First-principles data

Formula & Symmetry & System & Functional & Remark & Result \\
\hline
monoclinic YTa$_{3}$O$_{9}$ & P2$_{1}$/m & positive charge carriers (holes) & HSE06 + spin-orbit coupling & - & Seebeck coefficient at room temperature and a carrier concentration of 1e+18 cm⁻³ 734 uV/K; Seebeck coefficient at room temperature and a carrier concentration of 1e+19 cm⁻³ 536 uV/K; Seebeck coefficient at room temperature and a carrier concentration of 1e+20 cm⁻³ 340 uV/K; Seebeck coefficient at room temperature and a carrier concentration of 1e+21 cm⁻³ 153 uV/K \\
a-Ge–Te–S (43 at.% Ge, 36 at.% Te and 21 at.% S) & - & - & r2SCAN & a learned potential made the glass & static dielectric constant 21.376 \\
rhombohedral Zn$_{2}$P$_{2}$Se$_{6}$ (zinc phosphorus triselenide) & R-3 & (10-14) slab, terminated by Se (out of ZnSe$_{2}$), with ZnSe (out of ZnSe$_{2}$) and P beneath, from the bulk band edges & HSE06 & - & VBM depth below vacuum 6.17 eV \\
rhombohedral Cs$_{3}$NbTeS$_{3}$ & R3m & - & r2SCAN+rVV10 & - & d$_{NN}$(Nb–S) 2.27 Å; d$_{NN}$(Nb–Te) 2.68 Å; d$_{NN}$(Cs–S) 3.53 Å \\